| compound | space group | system | theory | result |
|---|---|---|---|---|
| scandium hafnium nitride (ScHf3N4) | Pm-3m | - | DFT (r2SCAN) | plasma energy ħω_p 8.02 eV; √⟨v_F²⟩ 10.7 ×10⁵ m/s; interconnect figure of merit ρλ 8.31 ×10⁻¹⁶ Ω m² |
| Ru2NiAl2 intermetallic | I4mm | - | DFT (r2SCAN) | average volume per atom 12.8 Å³ per atom |
| sodium plutonium oxide (Na3PuO4) | Cmmm | - | r2SCAN+U | magnetic moment per atom 0.00 Bohr magnetons per atom |
| Na6GaNb3Si6O24 | P1 | - | DFT (r2SCAN) | calculated band gap 3.54 eV |
| Hf3Cu4Si2 | P-62m | - | DFT (r2SCAN) | crystal density 10.44 g/cm³; decomposition energy ΔEd (compound minus competing phases) -27 meV/atom; atomization energy per atom 5.42 eV atom⁻¹; DOS at EF 0.33 per eV per atom |
| barium tin sulfide (Ba3SnS4) | Pmm2 | - | r2SCAN+rVV10 | bulk modulus B 38 GPa |
| Ti5Ru6Sn intermetallic | Immm | - | DFT (r2SCAN) | absorptive part of the interband relative permittivity at 3 eV 28; absorptive part of the interband relative permittivity at 5 eV 13 |
| Zr5Ru6Al | C2/m | Hf substituting for Zr (site 3 of 3), 1 in 10 | r2SCAN+SOC | N(E) within ~0.4 eV of EF 0.258 states/eV per atom |